Computed values

HSE06+BSE gives Sr2Ta2O7 (space group C2/m) (on the lattice of Ca2Ta2O7) a binding energy of the lowest direct exciton of 1.460 eV, an energy of the lowest bright exciton of 4.918 eV and a refractive index at 589 nm with excitons of 1.931.